Formula & Space group & Case & Theory & Remark & Only stable charge [e] \\
\hline
rutile SnO$_{2}$ & P4$_{2}$/mnm & Vac$_\text{O}$-In$_\text{Sn}$ & HSE06 & shallow levels aren't counted & 1 \\
zinc-blende InP & F$\bar{4}$3m & Si$_\text{In}$-Mg$_\text{In}$ & HSE06 & shallow levels aren't counted & 0 \\
tetragonal SnO & - & F$_\text{O}$ & HSE06 & shallow levels aren't counted & 1 \\